DFT results

Within r²SCAN, MnAlSi in I4mm is found to have an εs of 41.1. Pt(Ag)⁰ (site 2 of 7) in PtPdAg₁₄ in Amm2, orthorhombic (32 atoms per supercell, pure elements as reference) was studied in HSE06 (remark: doubtful: it includes the strain energy of another functional's geometry), where its E_form equals -0.23 eV.